CdFe2F6 [C2/c] was studied in DFT (r2SCAN), where its density equals 5.42 g/cm³, its energy above competing phases equals 75 meV/atom and its cohesive energy equals 4.08 eV/atom.
BaGaGe [P-6m2] was studied in DFT (r2SCAN), where its density equals 5.59 g/cm³, its energy above competing phases equals 9 meV/atom, its cohesive energy equals 3.56 eV/atom and its states at Fermi level equals 0.42 per eV per atom.
SrFe2Se4 [I4/m] was studied in DFT (r2SCAN), where its density equals 4.77 g/cm³, its energy above competing phases equals 2 meV/atom and its cohesive energy equals 3.96 eV/atom.
Within DFT (r2SCAN), In4TiGe3O14 [P2_1/m] is found to have a density of 6.70 g/cm³, an energy above competing phases of 26 meV/atom and a cohesive energy of 5.01 eV/atom.
Fe6O7F [Cm] was studied in r2SCAN+U, where its density equals 5.00 g/cm³ and its energy above competing phases equals 20 meV/atom.
K2TiWO6 [R3m] was studied in DFT (r2SCAN), where its density equals 5.51 g/cm³, its energy above competing phases equals 23 meV/atom and its cohesive energy equals 5.78 eV/atom.
In the lab, NdCrO3 (Pnma) shows a density of 7.088 g/cm³ (perovskite, from unit-cell volume). Within DFT (r2SCAN), NdCrO3 [Pnma] is found to have a density of 7.05 g/cm³ and an energy above competing phases of -115 meV/atom.
Experimentally, Zn3(BO3)(PO4) (Cm) has a density of 4.442 g/cm³ (monoclinic, calculated from X-ray cell). alpha-Zn3(BO3)(PO4) was studied in DFT (PBEsol), where its density equals 4.42 g/cm³.
anti-K2NiF4-type Sr4Sb2O was studied in DFT (PBE), where its density equals 4.67 g/cm³, its energy above competing phases equals -71 meV/atom and its cohesive energy equals 3.72 eV/atom.
MgV2O3 [P-3m1] was studied in r2SCAN+rVV10, where its density equals 5.04 g/cm³ and its cohesive energy equals 5.89 eV/atom.
Within DFT (PBE), Ba2InBSe5 [Pmc2_1] is found to have a density of 4.75 g/cm³, an energy above competing phases of 10 meV/atom and a cohesive energy of 3.98 eV/atom.
LaMnC2 [Pmc21] was studied in DFT (r2SCAN), where its density equals 6.17 g/cm³, its energy above competing phases equals 9 meV/atom, its cohesive energy equals 5.88 eV/atom and its states at Fermi level equals 0.22 per eV per atom.
Experiment gives NaLiZnS2 (P-3m1) a density of 2.885 g/cm³ (calculated from X-ray cell). NaLiZnS2 [Amm2] was studied in DFT (r2SCAN), where its density equals 2.76 g/cm³ and its cohesive energy equals 3.23 eV/atom.
Sc3NiC4 [Immm] was studied in DFT (PBE), where its density equals 4.48 g/cm³, its energy above competing phases equals -18 meV/atom, its cohesive energy equals 6.51 eV/atom and its states at Fermi level equals 0.27 per eV per atom.
In the lab, NdO(OH) (monoclinic, P21/m) shows a density of 5840 kg/m³. NdO(OH) [P2_1] was studied in DFT (r2SCAN), where its density equals 5.87 g/cm³ and its energy above competing phases equals -27 meV/atom.
HgUSe [I4/mmm] was studied in DFT (PBE), where its density equals 11.77 g/cm³, its energy above competing phases equals 104 meV/atom, its cohesive energy equals 3.59 eV/atom and its states at Fermi level equals 2.07 per eV per atom.